Calculated properties

1. FeNi14Rh (space group Amm2): DFT-r2SCAN magnetic moment 14.10 μB/formula unit
2. FeCo$_{2}$B (iron cobalt boride) (space group Pna2$_{1}$): SCAN+rVV10 (remark: another spin order may be lower) magnetic moment 5.29 μB/formula unit